DFT results

revPBE predicts that NiIr$_{3}$Si$_{4}$ in Pm has a unit cell volume (Z = 1) of 113.9 Å³.
r2SCAN gives Ga$_{2}$Fe$_{3}$Mn$_{4}$ in P-1 a unit cell volume of 240.5 Å³ and a number of formula units Z of 2.
PET-MAD-S 1.6+D3(BJ) (machine-learned potential) predicts that Hg$_{2}$Cd$_{2}$SeTe$_{3}$ in Cm has a volume of the conventional unit cell of 531.4 Å³ and a number of formula units Z of 2.
r2SCAN gives CuMgAs in P-3 a unit-cell volume (Z = 6) of 363.2 Å³.
PET-OMat-S (machine-learned potential) gives Fe2CoAl in F-43m a cell volume V of 183.4 Å³ and a number of formula units Z of 4.
LDA gives CuNi$_{2}$Ti in I-4m2 a cell volume (Z = 2) of 90.09 Å³.
r2SCANh gives PbYNa in F-43m a unit-cell volume of 387.8 Å³, a number of formula units Z of 4 and a volume per atom of 32.32 Å³.
r2SCAN gives Gd3YO6 in R-3 a cell volume V (hexagonal axes, Z = 6) of 934.8 Å³.